r2SCAN+rVV10, harmonic run on Cs2TeI6 in Fm-3m finished: vibrational entropy S_vib at 298 K (r2SCAN) = 524.7 J/(mol K), r2SCAN frequency of the softest cell-doubling mode (imaginary shown as negative) = 17 cm⁻¹, max. phonon frequency at q = 0 (r2SCAN, without NAC) = 160 cm⁻¹, r²SCAN mean phonon frequency = 66 cm⁻¹, r2SCAN ZPE = 12.2 meV/atom, r2SCAN first phonon gap ω_top/ω_bottom (no gap = 1) = 1.5
r2SCAN, harmonic run on ErNiH3 in No. 221 finished: vibrational entropy S_vib at 298 K (r2SCAN) = 90.5 J/(mol K), r2SCAN frequency of the softest cell-doubling mode (imaginary shown as negative) = 72 cm⁻¹, max. phonon frequency at q = 0 (r2SCAN, without NAC) = 1183 cm⁻¹, r²SCAN mean phonon frequency = 576 cm⁻¹, r2SCAN ZPE = 107.1 meV/atom, r2SCAN most negative phonon frequency (0 if no imaginary modes) = 0 cm⁻¹
harmonic phonons (r2SCAN, with PBEsol's Born charges) run on Cu2CdB2O6 in No. 14 finished: vibrational entropy S_vib at 298 K (r2SCAN) = 206 J/(mol K), r2SCAN frequency of the softest cell-doubling mode (imaginary shown as negative) = 19 cm⁻¹, max. phonon frequency at q = 0 (r2SCAN, without NAC) = 1519 cm⁻¹, r²SCAN mean phonon frequency = 483 cm⁻¹, r2SCAN ZPE = 89.7 meV/atom, r2SCAN most negative phonon frequency (0 if no imaginary modes) = 0 cm⁻¹
r2SCAN+rVV10, harmonic run on orthorhombic Cu2GeSe3 in Imm2, element: Ge finished: vibrational entropy S_vib at 298 K (r2SCAN) = 221.4 J/(mol K), germanium phonon band centre ωav (r2SCAN) = 179 cm⁻¹, r²SCAN average force constant of germanium = 165 N/m; vs lab value: standard entropy 223.4 J/(mol K) (298 K, EMF)